crystal & symmetry & system & theory & remark & result & observed \\
\hline
N-Nb$_2$O$_5$ & C2/m, no. 12 & - & HSE06 & - & electronic part of the relative permittivity (ε$_{el}$) 4.47; min ω$_{opt}$(Γ) -134 1/cm; highest zone-centre phonon wavenumber with the longitudinal-optical (LO) correction 1045 1/cm & - \\
InMo2O7F & P2/c & - & r²SCAN & - & slope of E$_g$ versus pressure -3.1 meV/GPa; computed dE_g/d ln V 0.32 eV; bulk modulus of elasticity 102 GPa & - \\
Tl$_2$U$_3$HfO$_{12}$ & R$\bar{3}$m, no. 166 & - & HSE06 & - & computed E$_g$ 3.64 eV & - \\
TaWC$_2$ & P6$_3$/mmc, no. 194 & - & r²SCAN & - & crystallographic density D$_x$ 15.11 g/cm3; decomposition energy (negative if stable) 193 meV per atom; cohesive energy E$_c$ 8.03 eV atom⁻¹; electronic density of states at the Fermi level N(E$_F$) 0.44 per eV per atom & - \\
CaTe2O5 & P21/c & interstitial H & HSE06 & - & ε(+/-) − E$_v$ 3.41 eV; E$_c$ − ε(+/-) 1.30 eV & - \\
YAu & Cmcm, no. 63 & - & r²SCAN & - & incompressibility 90 GPa & - \\
Cs$_5$Ac$_2$F$_{12}$ & C2/m, no. 12 & - & r²SCAN & - & magnetisation μ$_{0M}$ 0.025 T; spin polarization P at the Fermi energy -100 % & - \\
Y$_3$CuGa$_3$Ge$_2$ & P$\bar{6}$2m, no. 189 & - & r²SCAN & - & volume per atom 19.6 A^3/atom & - \\
C$_{18}$H$_{12}$N$_2$NiS$_2$ & P2$_1$/c, no. 14 & - & r²SCAN+rVV10 & - & electron density-of-states effective mass 2.6 m_0; 300 K effective density of conduction-band states N$_C$ 1.1e+20 per cm³; CB1–CB2 separation within the CBM spin channel 0.00 eV; energy separation to the opposite-spin conduction band minimum 0.28 eV; effective mass (holes) 1.5 m_0; density of states effective mass of holes 1.3 m_0 & - \\
HfZrMnCu & F$\bar{4}$3m, no. 216 & - & r²SCAN & - & magnetic moment 0.00 μ_B/atom & - \\
MgNbRhIr & F-43m & - & r²SCAN & - & wavelength of the reflectance dip 560 nm; reflectivity at the dip 44 % & - \\
RbHg$_2$ & Imma, no. 74 & - & r²SCAN & metallic, and in good metals electrons carry most of the heat & B/G 2.53; compressional wave velocity 1.68 km s⁻¹; transverse speed of sound 0.86 km s⁻¹; mean acoustic wave velocity 0.96 km s⁻¹; Debye temperature θ$_D$ 87 K; minimum lattice thermal conductivity 0.18 W/m-K & - \\
TaMn3Rh4 & P4/mmm & - & r²SCAN & - & average Bader charge of Ta 1.49 e; average Bader charge of Mn 0.79 e; average Bader charge of Rh -0.97 e & - \\
zincblende BeTe & - & Be-site Mn & r²SCAN with HSE06 band edges & - & unpaired-spin count for q = 0 5 & - \\
LaYCu$_2$O$_2$Se$_2$ & P4mm, no. 99 & - & r²SCAN+SOC & - & intrinsic Seebeck coefficient at 900 K -534 uV/K & - \\
EuCrTeO$_6$ & P$\bar{3}$1c, no. 163 & calculated at 300 K & r²SCAN & - & wavenumber below which vibrational modes carry 50% of the heat current 68 1/cm; wavenumber below which vibrational modes carry 90% of the heat current 200 1/cm & - \\
Ca$_2$La$_2$MgTi$_3$O$_{12}$ & P1, no. 1 & - & r²SCAN & - & m$_e$* 1.10 m_0 & - \\
ordered Ti$_3$ZnAl$_{1.5}$In$_{0.5}$ & I4mm, no. 107 & - & SevenNet-l3i5 (machine-learned potential) & - & shear modulus (VRH average) 42.41 GPa; VRH-averaged elastic modulus E 113.8 GPa; highest phonon frequency at q = 0 for the cell used in the calculation 318.4 1/cm; Ti$_3$ZnAl$_2$–Ti$_3$ZnIn$_2$ mixing energy (P4/mmm endmembers as reference) -3.121 meV per atom; Poisson's ratio (Hill) 0.341; v$_L$ (polycrystal) 5.811 km s⁻¹ & - \\
CaCu5-type LaNi$_5$ & - & - & optB86b-vdW & - & spin moment per Ni atom 0.35 Bohr magnetons & - \\
Sr$_2$AlVO$_5$ & Ima2, no. 46 & - & r²SCAN+U & - & slope of E$_g$ versus pressure -8.3 meV/GPa; computed dE_g/d ln V 1.11 eV; computed slope of the minimum direct gap vs. ln(V/V$_0$) 0.93 eV; volume scaling exponent of the magnetic moment 0.18; bulk modulus of elasticity 133 GPa & - \\
Tl$_4$SrMn$_3$F$_{12}$ & Im$\bar{3}$m, no. 229 & - & HSE06 & - & computed band gap with SOC 3.38 eV & - \\
Cs$_2$Tl$_2$Sb & C2/c, no. 15 & - & r²SCAN+rVV10 & - & ω$_p$ 0.27 eV; root-mean-square Fermi velocity 1.57 ×10⁵ m/s; lowest plasma frequency ω$_p$ 0.19 eV; max. plasma freq. 0.34 eV; figure of merit ρλ along the optimal transport axis 787 ×10⁻¹⁶ Ω m² & - \\
P6/mmm ThNi2(10-11) on Pmc21 AlGaN2(100) [wurtzite (11-20)], fit 4 & - & - & r²SCAN+rVV10 & this method failed a lab check: work of separation & interfacial work of separation 2.59 J m⁻² & - \\
ZrVSi & P4/nmm, no. 129 & - & r²SCAN & metallic, and in good metals electrons carry most of the heat & electronic thermal conductivity κ$_e$ at 300 K estimated using the Wiedemann-Franz law 41 W/m-K; B/G 1.98; compressional wave velocity 6.70 km s⁻¹; transverse speed of sound 3.68 km s⁻¹; mean acoustic wave velocity 4.10 km s⁻¹; Debye temperature θ$_D$ 481 K; minimum lattice thermal conductivity 1.2 W/m-K & - \\
TaNiPt$_2$ & Pmmn, no. 59 & - & r²SCAN & - & d$_{NN}$(Ta–Pt) 2.67 Å; d$_{NN}$(Ta–Ni) 2.70 Å & - \\
wurtzite HgSe & - & - & HSE06 & - & computed band gap with SOC 0.00 eV & HgSe (F-43m): band gap = 0.0 eV (zero-gap material) \\
Sr2IrCoSi2 & P-4m2 & - & SevenNet-0 (machine-learned potential) & doubtful: it relaxed to a cell whose proportions differ from the given one's by over 8% & E$_{form}$ -0.62 eV atom⁻¹ & - \\
V$_4$P$_3$ & Cmcm, no. 63 & - & r²SCAN & - & magnetic moment 0.00 μ_B/atom & - \\
K$_3$SbS$_4$ & Cmc2$_1$, no. 36 & - & r²SCAN+rVV10 & - & spontaneous polarization 1.4 μC/cm²; upper limit of the energy barrier to polarisation reversal 0.8 meV per atom; upper bound on the polar well depth 0.8 meV per atom; upper limit on the intrinsic ferroelectric switching field E$_{sw}$ 5.7 MV/cm; nonpolar reference energy per atom above the polar state 0.8 meV per atom & - \\
Fe3PtPd2 & Pmmm & (110) surface, 6.5 Å film & HSE06 & doubtful: it includes the strain energy of another functional's geometry & γ$_{surf}$ 1.61 J m⁻² & - \\
Nb$_2$V$_5$MnSiB$_4$(001) & P4/mcc, no. 124 & - & r²SCAN & - & γ$_{surf}$ 3.03 J m⁻² & - \\
K$_2$Cu$_3$As$_4$O$_{12}$ & C2/m, no. 12 & - & HSE06 & - & largest unsigned sphere-projected magnetic moment among copper sites 0.76 Bohr magnetons & - \\